Simulation summary

Crystal  Space group  Functional  Result
PrMg2Ni9  R-3m  DFT (r2SCAN)  unit cell volume (hexagonal axes) 480.2 Å³; number of formula units Z 3
ordered In0.5Al0.5F2  C2/c, no. 15  r2SCAN+rVV10  unit cell volume (24 atoms) 313.9 Å³
Mo2CSi  R-3m  DFT-PBEsol  unit cell volume (hexagonal axes, Z = 3) 151.7 Å³
Pt2AcGe2  I4/mmm, no. 139  DFT (r2SCAN)  unit cell volume (Z = 2) 207.0 Å³
Sr3Hf2SnO9  P-3m1  SevenNet-0 (machine-learned potential)  unit cell volume 211.5 Å³; number of formula units Z 1; volume per atom 14.10 Å³
Mo2Cs3I9  P-3m1, no. 164  r2SCAN+rVV10  unit cell volume (14 atoms) 565.2 Å³
BaNaI3  Cmcm, no. 63  DFT (r2SCAN)  unit cell volume (Z = 4) 808.4 Å³
rutile HfO2  -  SevenNet-0 (machine-learned potential)  unit cell volume 76.31 Å³; number of formula units Z 2; volume per atom 12.72 Å³
PbGeSi4  P3m1  DFT (LDA)  unit cell volume (6 atoms) 138.3 Å³
La4Pd5Cu2  P2/m  DFT (r2SCAN)  unit cell volume 244.0 Å³; number of formula units Z 1
SnCr7Al7TlSb8O48  C2, no. 5  r2SCAN+U  unit cell volume (144 atoms) 1480 Å³
Ag2SeO3  P31m  rev-vdW-DF2  unit cell volume 104.4 Å³; number of formula units Z 1; volume per atom 17.40 Å³
CdZn3Te4  I-42m  DFT-PBEsol  unit cell volume 470.4 Å³; number of formula units Z 2
ordered Hf0.5Zr0.25Ti0.25Se2  I-42m, no. 121  SevenNet-l3i5+D3(BJ) (machine-learned potential)  unit cell volume (24 atoms) 554.5 Å³
TaZrSi  P4/nmm, no. 129  DFT (r2SCAN)  unit cell volume 108.9 Å³; number of formula units Z 2
Cu2Te2S  C2/m, no. 12  HSE03  unit cell volume (20 atoms) 459.1 Å³
Ru3Y5  P4/mmm, no. 123  DFT (r2SCAN)  unit cell volume 190.1 Å³; number of atoms in the cell 8; volume per atom 23.76 Å³
Ti3NbGe2  I4mm, no. 107  optB88-vdW  unit cell volume 198.4 Å³; number of atoms in the cell 12; volume per atom 16.53 Å³
ZrTaAl2  P4/mmm  PET-OMAD-S (machine-learned potential)  unit cell volume 69.85 Å³; number of atoms in the cell 4
KRbPoSe4  Cm, no. 8  r2SCAN+rVV10  unit cell volume (14 atoms) 439.6 Å³
Ta14CsSi14N35  P3, no. 143  DFT (r2SCAN)  unit cell volume (64 atoms) 836.5 Å³; volume per atom 13.07 Å³
φ-In2Ag  -  DFT (LDA)  unit cell volume (Z = 4) 252.0 Å³; volume per atom 21.00 Å³
GdFeO3-type AlErO3  -  DFT (r2SCAN)  unit cell volume (20 atoms) 199.8 Å³; volume per atom 9.990 Å³
C9H6Cl4N4O2  P-1, no. 2  r2SCAN+rVV10  unit cell volume (Z = 2) 595.0 Å³; volume per atom 11.90 Å³
TcAc2O6  P21/c, no. 14  DFT (r2SCAN)  unit cell volume (18 atoms) 285.8 Å³
Ga4NPAs2  R3m  DFT-PBEsol  unit cell volume (hexagonal axes) 458.3 Å³; number of formula units Z 3
AlAg2Sc  Fm-3m, no. 225  PET-OMAD-S (machine-learned potential)  unit cell volume 275.6 Å³; number of atoms in the cell 16
ordered LiTa0.5Nb0.5O3  P4/mmm, no. 123  DFT-PBE  unit cell volume (10 atoms) 123.9 Å³
MoLa2O6  C2/c, no. 15  DFT (r2SCAN)  unit cell volume 1063 Å³; number of formula units Z 8
Na2PtI2Br4  P-1  PET-MAD-S 1.6+D3(BJ) (machine-learned potential)  unit cell volume 267.1 Å³; number of atoms in the cell 9
ordered GaP0.5As0.5  P-4m2, no. 115  DFT-PBE  unit cell volume 178.3 Å³; number of atoms in the cell 8
Yb  Fm-3m, no. 225  revPBE+D3  unit cell volume 132.2 Å³; number of atoms in the cell 4